First-principles data

[r²SCAN] ScPd2Ga on Ga2AsSb(001): interfacial energy σ = 0.64 J m⁻²
[r²SCAN] BaSi6 on Si(100), with B segregation: interfacial energy σ = 0.48 J m⁻²
[r²SCAN] Ca on AlGaAs2(001): interfacial energy σ = -2.74 J m⁻²
[r²SCAN] La2Sb on AlGaAs2(001): interfacial energy σ = -1.28 J m⁻²